Calculated properties

compound & symmetry & functional & remark & formation enthalpy [eV/atom] \\
\hline
SnLa$_{2}$CaO$_{6}$ & R-3 & r²SCANh & - & -3.10 \\
Cs3SrAg2(SCN)7 & I-42m & DFT (r2SCAN) & - & -0.35 \\
MoNbHf$_{4}$C$_{5}$N & P1 & r²SCAN+SOC & doubtful: it includes the strain energy of another functional's geometry & -0.81 \\
CuNiCa & Cm & DFT (r2SCAN) & - & -0.05 \\